TiNbMoAl in No. 99 | r2SCAN meta-GGA | R(450 nm): 56 % | R(550 nm): 61 % | R(633 nm): 59 % | R(650 nm): 58 %
Mg5Zn2In in I4/mcm | r2SCAN meta-GGA | R(450 nm): 84 % | R(550 nm): 83 % | R(633 nm): 83 % | R(650 nm): 84 %